* GaLaPd (No. 189): r2SCAN colour CIELAB (L*) 79, colour CIELAB (a*) -4, colour CIELAB (b*) 7, colour CIELAB (C*) 8
* NiS<sub>4</sub>Zr<sub>2</sub> (No. 227): r2SCAN colour CIELAB (L*) 60, colour CIELAB (a*) 16, colour CIELAB (b*) -5, colour CIELAB (C*) 17
* Br<sub>3</sub>Cu (No. 2): r²SCAN+rVV10 colour CIELAB (L*) 62, colour CIELAB (a*) 6, colour CIELAB (b*) -4, colour CIELAB (C*) 7
* Pd<sub>4</sub>Si (No. 43): r2SCAN colour CIELAB (L*) 79, colour CIELAB (a*) 0.00, colour CIELAB (b*) 4, colour CIELAB (C*) 4
* Al<sub>2</sub>Ba<sub>3</sub>Ge<sub>4</sub> (No. 12): r2SCAN colour CIELAB (L*) 75, colour CIELAB (a*) -1, colour CIELAB (b*) -1, colour CIELAB (C*) 1
* Mg2CuAg (Fm-3m): r2SCAN colour CIELAB (L*) 91, colour CIELAB (a*) -6, colour CIELAB (b*) -2, colour CIELAB (C*) 6
* NbV2Al4 (I4/mmm): r2SCAN colour CIELAB (L*) 77, colour CIELAB (a*) -3, colour CIELAB (b*) 3, colour CIELAB (C*) 4
* Ir<sub>2</sub>NbPt (No. 123): r2SCAN colour CIELAB (L*) 83, colour CIELAB (a*) 0.00, colour CIELAB (b*) -2, colour CIELAB (C*) 2
* Ag<sub>2</sub>Au<sub>2</sub>Ca (No. 139): r2SCAN colour CIELAB (L*) 84, colour CIELAB (a*) -6, colour CIELAB (b*) 8, colour CIELAB (C*) 11
* Au<sub>3</sub>In<sub>4</sub>PtSr<sub>2</sub> (No. 115): r2SCAN colour CIELAB (L*) 87, colour CIELAB (a*) -2, colour CIELAB (b*) 9, colour CIELAB (C*) 9
* Ir<sub>2</sub>ScSi<sub>4</sub> (No. 62): r2SCAN colour CIELAB (L*) 72, colour CIELAB (a*) -2, colour CIELAB (b*) 0.00, colour CIELAB (C*) 2
* Ag<sub>5</sub>MgSc<sub>4</sub> (No. 123): r2SCAN colour CIELAB (L*) 72, colour CIELAB (a*) 4, colour CIELAB (b*) 0.00, colour CIELAB (C*) 4
* Au2ZnAl (C2/m): r2SCAN colour CIELAB (L*) 89, colour CIELAB (a*) 0.00, colour CIELAB (b*) 0.00, colour CIELAB (C*) 1
* Y3PdIn3Si2 (P-62m): r2SCAN colour CIELAB (L*) 75, colour CIELAB (a*) 6, colour CIELAB (b*) -7, colour CIELAB (C*) 9
* Mg2TiIr5Si2 (P4/mbm): r2SCAN colour CIELAB (L*) 77, colour CIELAB (a*) -2, colour CIELAB (b*) 2, colour CIELAB (C*) 3
* AuIrSe<sub>3</sub>Sn (No. 63): r2SCAN colour CIELAB (L*) 72, colour CIELAB (a*) 0.00, colour CIELAB (b*) 3, colour CIELAB (C*) 3